{"formula": "AgCuHgSiS4", "sg": "I-4, #82", "case": "Si monovacancy (V_Si)", "xc": "r2SCAN with HSE06 band edges", "charge-state transition level (+2/+3) referenced to the VBM [eV]": 0.06, "charge-state transition level (+2/+3) under the CBM [eV]": 1.40, "charge-state transition level (0/+2) referenced to the VBM [eV]": 0.51, "charge-state transition level (0/+2) under the CBM [eV]": 0.95}
{"formula": "Sr3Ga2O6", "sg": "I4/mmm", "case": "interstitial H", "xc": "r2SCAN with HSE06 band edges", "charge-state transition level (−1/+1) referenced to the VBM [eV]": 1.98, "charge-state transition level (−1/+1) under the CBM [eV]": 0.87}
{"formula": "rocksalt YN", "sg": "Fm-3m, #225", "case": "Zr substitutional on Y (Zr_Y)", "xc": "hybrid DFT (HSE06)", "remark": "further charges may be stable", "charge-state transition level (0/+1) referenced to the VBM [eV]": 1.10, "charge-state transition level (0/+1) under the CBM [eV]": 0.00}
{"formula": "MgHgCd2S4", "sg": "I-42m", "case": "N on S's site", "xc": "r2SCAN+rVV10 with HSE06 band edges", "charge-state transition level (+2/+3) referenced to the VBM [eV]": 0.05, "charge-state transition level (+2/+3) under the CBM [eV]": 2.16, "charge-state transition level (+1/+2) referenced to the VBM [eV]": 0.41, "charge-state transition level (+1/+2) under the CBM [eV]": 1.81, "charge-state transition level (−1/+1) referenced to the VBM [eV]": 0.73, "charge-state transition level (−1/+1) under the CBM [eV]": 1.49}
{"formula": "Ga3AlN4 (gallium aluminum nitride)", "sg": "P-43m, #215", "case": "N monovacancy (V_N)", "xc": "r2SCAN with HSE06 band edges", "charge-state transition level (−1/0) referenced to the VBM [eV]": 3.56, "charge-state transition level (−1/0) under the CBM [eV]": 0.07}
{"formula": "TeSe2", "sg": "R-3m, #166", "case": "Te monovacancy (V_Te)", "xc": "r2SCAN+rVV10 with HSE06 band edges", "remark": "further charges may be stable", "charge-state transition level (−4/0) referenced to the VBM [eV]": 0.37, "charge-state transition level (−4/0) under the CBM [eV]": 0.04}
{"formula": "Cu3NbSe2S2", "sg": "Cmm2, #35", "case": "W substitutional on Nb (W_Nb)", "xc": "hybrid DFT (HSE06)", "remark": "further charges may be stable", "charge-state transition level (0/+1) referenced to the VBM [eV]": 1.50, "charge-state transition level (0/+1) under the CBM [eV]": 0.82}
{"formula": "diamond-cubic Ge", "sg": "Fd-3m, #227", "case": "C–Bi complex (C_Ge–Bi_Ge)", "xc": "DFT (r2SCAN)", "charge-state transition level (0/+1) referenced to the VBM [eV]": 0.21, "charge-state transition level (−1/0) referenced to the VBM [eV]": 0.44}
{"formula": "MgZnO2 (magnesium zinc oxide)", "sg": "Pmc21, #26", "case": "F substitutional on O (F_O), 2a position with (x, y, z) = (0, 0.16, 0.62)", "xc": "hybrid DFT (HSE06)", "remark": "further charges may be stable", "charge-state transition level (0/+1) referenced to the VBM [eV]": 3.77, "charge-state transition level (0/+1) under the CBM [eV]": 0.08}
{"formula": "ScTiSbO6", "sg": "P-31c, #163", "case": "Nb substitutional on Ti (Nb_Ti)", "xc": "hybrid DFT (HSE06)", "charge-state transition level (0/+1) referenced to the VBM [eV]": 3.77, "charge-state transition level (0/+1) under the CBM [eV]": 0.67, "charge-state transition level (−1/0) referenced to the VBM [eV]": 4.24, "charge-state transition level (−1/0) under the CBM [eV]": 0.20}
{"formula": "C28H16Cu2FeN12", "sg": "P-1, #2", "case": "O substitutional on N (O_N), on the 2i (0.2, 0.79, 0.02) site", "xc": "hybrid DFT (HSE06)", "charge-state transition level (0/+1) referenced to the VBM [eV]": 1.91, "charge-state transition level (0/+1) under the CBM [eV]": 0.81}
{"formula": "α-quartz SiO2", "sg": "P3221, #154", "case": "Zr–C complex (Zr_Si–C_O)", "xc": "hybrid DFT (HSE06)", "remark": "C_O–Zr_Si(+4) has rearranged away from the named sites; C_O–Zr_Si(+4) may not be converged; C_O–Zr_Si(+3) has rearranged away from the named sites; C_O–Zr_Si(+3) may not be converged; the host may rearrange around C_O–Zr_Si(+4); a lower state of C_O–Zr_Si(+4) may be missing", "charge-state transition level (+3/+4) referenced to the VBM [eV]": 0.33, "charge-state transition level (+3/+4) under the CBM [eV]": 7.45}
{"formula": "GaAlP2 (gallium aluminum phosphide)", "sg": "I-42d, #122", "case": "Si substitutional on Al (Si_Al)", "xc": "hybrid DFT (HSE06)", "charge-state transition level (0/+1) referenced to the VBM [eV]": 2.24, "charge-state transition level (0/+1) under the CBM [eV]": 0.05}
{"formula": "SrLa2S2F4", "sg": "I4/mmm, #139", "case": "F monovacancy (V_F)", "xc": "hybrid DFT (HSE06)", "charge-state transition level (0/+1) referenced to the VBM [eV]": 2.70, "charge-state transition level (0/+1) under the CBM [eV]": 0.04}
{"formula": "chalcopyrite MgGeAs2", "case": "antisite Mg on the Ge sublattice (Mg_Ge)", "xc": "r2SCAN with HSE06 band edges", "remark": "further charges may be stable", "charge-state transition level (−2/−1) referenced to the VBM [eV]": 0.49, "charge-state transition level (−2/−1) under the CBM [eV]": 1.02}
{"formula": "Bi2Te3", "sg": "C2/m", "case": "Bi vacancy, site 4i at 0.02 0 0.29", "xc": "hybrid DFT (HSE06)", "remark": "further charges may be stable", "charge-state transition level (−1/+1) referenced to the VBM [eV]": 0.49, "charge-state transition level (−1/+1) under the CBM [eV]": 0.05, "charge-state transition level (−3/−1) referenced to the VBM [eV]": 0.49, "charge-state transition level (−3/−1) under the CBM [eV]": 0.04}
{"formula": "Zr3TiO8 (zirconium titanium oxide)", "sg": "I-42m, #121", "case": "Eu substitutional on Zr (Eu_Zr), 2a position with (x, y, z) = (0, 0, 0)", "xc": "hybrid DFT (HSE06)", "remark": "further charges may be stable", "charge-state transition level (−2/−1) referenced to the VBM [eV]": 4.43, "charge-state transition level (−2/−1) under the CBM [eV]": 0.70}
{"formula": "RbZr2(PO4)3", "sg": "R-3c", "case": "interstitial Zr", "xc": "DD-RSH-CAM", "remark": "further charges may be stable", "charge-state transition level (0/+1) referenced to the VBM [eV]": 7.94, "charge-state transition level (0/+1) under the CBM [eV]": 1.01}
{"formula": "Sr2BN2F", "sg": "Pnma, #62", "case": "antisite F on the N sublattice (F_N), 4c (0.32, 0.25, 0.73)", "xc": "hybrid DFT (HSE06)", "remark": "further charges may be stable", "charge-state transition level (0/+2) referenced to the VBM [eV]": 0.89, "charge-state transition level (0/+2) under the CBM [eV]": 2.85}
{"formula": "NaBa3TaO6 (sodium barium tantalum oxide)", "sg": "R-3c, #167", "case": "antisite Ta on the Na sublattice (Ta_Na)", "xc": "hybrid DFT (HSE06)", "charge-state transition level (0/+1) referenced to the VBM [eV]": 4.32, "charge-state transition level (0/+1) under the CBM [eV]": 0.61}
{"formula": "CdTe (cadmium telluride)", "sg": "P6422, #181", "case": "Y substitutional on Cd (Y_Cd)", "xc": "hybrid DFT (HSE06)", "charge-state transition level (0/+1) referenced to the VBM [eV]": 0.92, "charge-state transition level (0/+1) under the CBM [eV]": 0.00}
{"formula": "Sc2Se3 (scandium selenide)", "sg": "C2/m, #12", "case": "interstitial Li atom (Li_i)", "xc": "hybrid DFT (HSE06)", "charge-state transition level (0/+1) referenced to the VBM [eV]": 1.39, "charge-state transition level (0/+1) under the CBM [eV]": 0.01}
{"formula": "lithiowodginite (LiTa3O8)", "case": "Ce substitutional on Li (Ce_Li)", "xc": "r2SCAN with HSE06 band edges", "remark": "further charges may be stable", "charge-state transition level (+2/+3) referenced to the VBM [eV]": 2.90, "charge-state transition level (+2/+3) under the CBM [eV]": 2.04}
{"formula": "KTbS2", "sg": "R-3m", "case": "Mg on Tb's site", "xc": "hybrid DFT (HSE06)", "remark": "4f levels left out", "charge-state transition level (−1/+1) referenced to the VBM [eV]": 0.68, "charge-state transition level (−1/+1) under the CBM [eV]": 2.52}